Nb1 S1 in P-6m2; LDA; N(E) within ~0.2 eV of E_F 0.579 states/eV per atom; average v_F 5.925 10⁵ m/s; energy per atom referenced to the NiAs-type structure 19.75 meV per atom
Bi2 Mg2 Sr1(110) slab in C2/m, slab thickness = 9.0 Å; HISS (remark: doubtful: it includes the strain energy of another functional's geometry); surface energy per unit area 0.45 J/m2